{"compound": "ZnNiTiO4", "space_group": "Imma", "method": "r2SCAN+U shifted to the HSE06 gap", "refractive index along the a axis at 589 nm": 2.15, "refractive index nb at 589 nm": 2.23, "refractive index along the c axis at 589 nm": 2.32}
{"compound": "tetragonal AgI", "space_group": "P4/nmm", "method": "r2SCAN+rVV10 shifted to the HSE06 gap", "ordinary refractive index at 589 nm": 2.39, "refractive index along the c axis at 589 nm": 2.47, "experiment": "AgI (hexagonal, P63mc): refractive index 2.22 (at 589 nm, along c, 298 K); AgI (phase not stated): refractive index 2.21 (in the basal plane)"}
{"compound": "CaEu2V2O8", "space_group": "R-3m", "method": "r2SCAN shifted to the HSE06 gap", "ordinary refractive index at 589 nm": 2.30, "refractive index along the c axis at 589 nm": 3.19}
{"compound": "Zr₂Ir₂SbAs", "space_group": "#6", "method": "r2SCAN shifted to the HSE06 gap", "principal refractive index at 589 nm (35° from a)": 4.45, "refractive index (589 nm, 16° from c)": 4.47, "refractive index nb at 589 nm": 4.48}
{"compound": "Ag₅CoF₈", "space_group": "#82", "method": "r2SCAN+U shifted to the HSE06 gap", "ordinary refractive index at 589 nm": 1.46, "refractive index along the c axis at 589 nm": 1.72}
{"compound": "Tl3AgMg2F9", "space_group": "C2/m", "method": "r2SCAN shifted to the HSE06 gap", "refractive index along the c axis at 589 nm": 1.81, "refractive index nb at 589 nm": 1.83, "refractive index along the a axis at 589 nm": 1.84}
{"compound": "HfP₂O₆Cl₂", "space_group": "#164", "method": "r2SCAN+rVV10 shifted to the HSE06 gap", "ordinary refractive index at 589 nm": 1.72, "refractive index along the c axis at 589 nm": 1.77}
{"compound": "Ag₂HgOCl₂", "space_group": "#36", "method": "r2SCAN shifted to the HSE06 gap", "refractive index along the a axis at 589 nm": 2.06, "refractive index nb at 589 nm": 2.23, "refractive index along the c axis at 589 nm": 2.17}
{"compound": "Ag10Si4O13", "space_group": "P-1", "method": "r2SCAN shifted to the HSE06 gap", "refractive index at 589 nm in a direction 26° from the b axis": 2.19, "refractive index (589 nm, 23° from c)": 2.22, "principal refractive index at 589 nm (46° from a)": 2.23}
{"compound": "silicon(IV) sulfide (SiS₂)", "space_group": "#24", "method": "r2SCAN shifted to the HSE06 gap", "refractive index along the a axis at 589 nm": 2.42, "refractive index nb at 589 nm": 2.34, "refractive index along the c axis at 589 nm": 2.34}
{"compound": "Tl₂TcI₄Br₂", "space_group": "#12", "method": "r2SCAN+rVV10 shifted to the HSE06 gap", "principal refractive index at 589 nm (61° from a)": 2.98, "refractive index (589 nm, 22° from c)": 3.36, "refractive index nb at 589 nm": 3.43}
{"compound": "CoFeCl₄", "space_group": "#112", "method": "r2SCAN+U+rVV10 shifted to the HSE06 gap", "ordinary refractive index at 589 nm": 1.82, "refractive index along the c axis at 589 nm": 1.83}
{"compound": "SrCa2SbO6", "space_group": "P1", "method": "r2SCAN shifted to the HSE06 gap", "refractive index (589 nm, 13° from c)": 2.22, "RI at 589 nm (almost normal to the bc plane)": 1.93, "refractive index at 589 nm in a direction 12° from the b axis": 2.40}
{"compound": "MgHgI₂", "space_group": "#166", "method": "r2SCAN+rVV10 shifted to the HSE06 gap", "ordinary refractive index at 589 nm": 2.15, "refractive index along the c axis at 589 nm": 2.09}
{"compound": "Ba₂LaBiO₆", "space_group": "#87", "method": "r2SCAN shifted to the HSE06 gap", "ordinary refractive index at 589 nm": 2.08, "refractive index along the c axis at 589 nm": 2.12}
{"compound": "NaCoCl₄", "space_group": "#2", "method": "r2SCAN+U shifted to the HSE06 gap", "refractive index at 589 nm nearly normal to the ac plane": 2.04, "principal refractive index at 589 nm (48° from a)": 2.19, "refractive index (589 nm, 36° from c)": 2.38}